{"formula": "Bi2MnInO6", "sg": "P1", "xc": "r²SCAN+U", "main component V_zz of the EFG tensor at Mn [×10²¹ V/m²]": -1.83, "asymmetry parameter η of the Mn EFG tensor": 0.29, "absolute value of the nuclear quadrupole coupling constant of manganese [MHz]": 14.6, "position of the highest-frequency peak in the manganese NQR spectrum [MHz]": 4.30, "main component V_zz of the EFG tensor at In [×10²¹ V/m²]": -5.72, "asymmetry parameter η of the In EFG tensor": 0.62}
{"formula": "alpha-Ti", "sg": "P63/mmc", "xc": "DFT (r2SCAN)", "a-axis CTE at 300 K [ppm/°C]": 9.1, "b-axis CTE at 300 K [ppm/°C]": 9.1, "α_c(300 K) [ppm/°C]": 3.5, "experiment": "linear thermal expansion coefficient = 9.5 10⁻⁶/K (hexagonal, in the basal plane, 298 K), linear thermal expansion coefficient = 10.65 10⁻⁶/K (α, along c, 273 to 873 K, lattice constants vs temperature)"}